With r²SCAN+rVV10 shifted to the HSE06 gap, we obtain for C$_{13}$H$_{9}$BrN$_{2}$ (space group P$\bar{1}$) a refractive index at long wavelengths of 2.03, an electronic permittivity of 4.14, a refractive index at 589 nm of 2.44, a birefringence at long wavelengths of 0.915, a birefringence at 589 nm of 1.732 and an onset of direct absorption at 1 per μm of 2.31 eV.
Calculations on Sb$_{2}$SiTe$_{4}$ (space group R$\bar{3}$m) with r²SCAN+rVV10 shifted to the HSE06 gap yield a refractive index at long wavelengths of 6.94, an electronic permittivity of 48.2, a refractive index at 589 nm of 3.91, a birefringence at long wavelengths of 0.700, a birefringence at 589 nm of 0.445 and an onset of direct absorption at 1 per μm of 0.49 eV.
With r²SCAN+rVV10 shifted to the HSE06 gap, we obtain for K$_{2}$TlAsCl$_{6}$ (space group R3) a refractive index at long wavelengths of 1.99, an electronic permittivity of 3.96, a refractive index at 589 nm of 2.11, a birefringence at long wavelengths of 0.017, a birefringence at 589 nm of 0.022 and a Abbe number of 8.8.
With r²SCAN shifted to the HSE06 gap, we obtain for Hf$_{2}$NiRuSb$_{2}$ (space group I$\bar{4}$2d) a refractive index at long wavelengths of 4.03, an electronic permittivity of 16.3, a refractive index at 589 nm of 5.01, a birefringence at long wavelengths of 0.014, a birefringence at 589 nm of 0.326 and an onset of direct absorption at 1 per μm of 1.47 eV.